Computed values

Task: estimate the PET-OMat-S (machine-learned potential) result for BaZrN2 (P4/nmm, No. 129).
Answer: unit cell volume 148.8 Å³ and number of atoms in the cell 8

Task: estimate the DFT (r2SCAN) result for Sc2CuIn (Fm-3m, No. 225).
Answer: cell volume V (Z = 4) 318.6 Å³

Task: estimate the DFT (PBEsol) result for Al3InP3Sb (Pmm2, No. 25).
Answer: cell volume V (8 atoms) 189.0 Å³

Task: estimate the DFT (r2SCAN) result for Pd8Ge (I4/mmm, No. 139).
Answer: volume of the unit cell (Z = 2) 266.9 Å³

Task: estimate the vdW-DF result for AgO (P42/mmc, No. 131).
Answer: cell volume V 64.29 Å³, number of formula units Z 2 and volume per atom 16.07 Å³

Q: What does PET-OMAD-S (machine-learned potential) give for Ba2SnS3 (C2/c)?
A: The cell volume is 711.9 Å³, the number of atoms in the cell is 24 and the volume per atom is 29.66 Å³.

Q: What does GFN1-xTB (tight binding) give for GeSi2 (Cm)?
A: The conventional cell volume is 546.4 Å³ and the number of atoms in the cell is 24.

Task: estimate the r²SCAN+U result for Ba10MnRu4O20 (I4/mmm, No. 139).
Answer: volume of the unit cell 1069 Å³ and number of atoms in the cell 70

Q: What does hybrid DFT (HSE06) give for Li2CdSnS3Se (Cm, No. 8)?
A: The unit cell volume (16 atoms) is 376.4 Å³.

Task: estimate the r²SCAN+D3(BJ) result for SO2 (Aea2, No. 41).
Answer: conventional cell volume 202.5 Å³, number of atoms in the cell 12 and volume per atom 16.87 Å³

Task: estimate the optB86b-vdW result for NiIn2 (I4/mcm, No. 140).
Answer: unit cell volume 223.0 Å³ and number of formula units Z 4

Q: What does DFT (r2SCAN) give for B1 ZrN?
A: The volume of the unit cell (Z = 4) is 96.45 Å³.